Simulation summary

[r2SCAN+SOC] Al9NbTi2 (I4/mmm, tetragonal), neutral missing Ti atom (v_Ti), 48-atom cell, μ_i = μ_i(pure element) (remark: doubtful: it includes the strain energy of another functional's geometry): ΔE_f = 2.8 eV
[DFT (PBEsol)] GaRu (P4/mmm, tetragonal), neutral missing Ga atom (v_Ga), 32-atom supercell at -1.5% equibiaxial strain parallel to (001), Ga-rich growth conditions: ΔE_f = 3.2 eV
[r2SCAN+U] CrF2 (P2_1/c, monoclinic), neutral missing Cr atom (v_Cr), Cr-rich growth conditions: ΔE_f = 1.7 eV
[vdW-DF-cx] Zn5Au6Mg (C2/m, monoclinic), neutral interstitial N (N_i), 24-atom cell, μ_i = μ_i(pure element) (remark: doubtful: it includes the strain energy of another functional's geometry): ΔE_f = 1.9 eV
[DFT (PBEsol)] CdNa6Ge2 (C2/m, monoclinic), neutral missing Cd atom (v_Cd), 36-atom cell, μ_i = μ_i(pure element): ΔE_f = 1.1 eV
[r2SCAN+rVV10] CdCu2GeTe4 (I-42m, tetragonal), neutral missing Cd atom (v_Cd), Cd-rich growth conditions: ΔE_f = 1.2 eV
[DFT (PBEsol)] NiAs-type MgSe (P63/mmc), neutral Se vacancy, 36-atom cell, Se-rich: ΔE_f = 4.1 eV
[r2SCAN meta-GGA] Be2ZnSe3 (Cc, monoclinic), neutral missing Be atom (v_Be), Wyckoff position 4a at (-0.0, 0.42, 0.0), Be-rich limit: ΔE_f = 3.9 eV
[DFT (PBEsol)] ordered PbSe0.75Te0.25 (C2/m, monoclinic), neutral missing Se atom (v_Se) (site 2 of 3), 32-atom cell, μ_i = μ_i(pure element): ΔE_f = 2.2 eV
[MACE-MPA-0+D3(BJ) (machine-learned potential)] Ga5In2As6Sb (Cm, monoclinic), neutral missing As atom (v_As) (site 4 of 6), 42-atom cell, μ_i = μ_i(pure element): ΔE_f = 2.3 eV
[r2SCAN meta-GGA] RbBF4 (Pnma, orthorhombic), neutral missing B atom (v_B), B-rich growth conditions: ΔE_f = 13.8 eV
[r2SCAN+SOC] Ru6V5Si (Cmmm, orthorhombic), neutral missing vanadium atom (Va_V) (next to 8 Ru), 36-atom cell, μ_i = μ_i(pure element): ΔE_f = 1.5 eV
[r2SCAN+rVV10] Na2K3RbAs2 (P3m1, trigonal), neutral missing Na atom (v_Na) (site 1 of 2), 32-atom cell, μ_i = μ_i(pure element): ΔE_f = 1.4 eV
[r2SCAN meta-GGA] Au4Ta (C2/m, monoclinic), neutral antisite Au on the Ta sublattice (Au_Ta), 30-atom cell, Au-rich growth conditions: ΔE_f = -0.4 eV
[r2SCAN meta-GGA] CoFe7 (I4/mmm, tetragonal), neutral missing Co atom (v_Co), Co-rich growth conditions: ΔE_f = 2.6 eV
[PET-OMAD-S (machine-learned potential)] AlV15 (Pm-3m, cubic), neutral missing vanadium atom (Va_V) (site 3 of 4), 32-atom cell, Al-rich growth conditions: ΔE_f = 2.5 eV
[r2SCAN meta-GGA] Al7P6As (Imm2, orthorhombic), neutral missing P atom (v_P) (site 1 of 3), 28-atom cell, μ_i = μ_i(pure element): ΔE_f = 4.6 eV
[PET-OMat-S (machine-learned potential)] Ga2In4P3Sb3 (P1, triclinic), neutral missing In atom (v_In) (site 1 of 4), 36-atom cell, μ_i = μ_i(pure element): ΔE_f = 2.0 eV
[r2SCAN+U] MnLi6O4 (P4_2/nmc, tetragonal), neutral missing O atom (v_O), O-rich growth conditions: ΔE_f = 6.3 eV
[r2SCAN meta-GGA] TaAlO4 (C2/m, monoclinic), neutral missing O atom (v_O), 4i site at (0.36, 0, 0.3), O-rich conditions: ΔE_f = 6.4 eV
[DFT-LDA] Ca2Ga7Ge (P-4m2), neutral Ga vacancy (site 3 of 5), 30-atom cell, from the pure elements (remark: doubtful: it includes the strain energy of another functional's geometry): ΔE_f = 0.6 eV
[MS-B86bl] SnTi2TaSe8 (P3m1, trigonal), neutral missing Se atom (v_Se) (site 2 of 8), 36-atom cell, μ_i = μ_i(pure element) (remark: doubtful: it includes the strain energy of another functional's geometry): ΔE_f = 0.8 eV
[r2SCAN meta-GGA] CdZn2SeTe2 (I-4m2), neutral Zn-on-Cd antisite, 30-atom cell, from the pure elements: ΔE_f = -0.1 eV
[r2SCAN+SOC] SnInZr (Cmcm, orthorhombic), neutral missing In atom (v_In), 36-atom cell, μ_i = μ_i(pure element) (remark: doubtful: it includes the strain energy of another functional's geometry): ΔE_f = 1.3 eV